Task: estimate the r2SCAN result for ZrSe in P6₃/mmc (remark: without LO-TO splitting).
Answer: top zone-centre optical mode 219 1/cm

Task: estimate the r²SCAN+rVV10 result for AuK₂Sb in Cmcm (remark: without LO-TO splitting).
Answer: top zone-centre optical mode 183 1/cm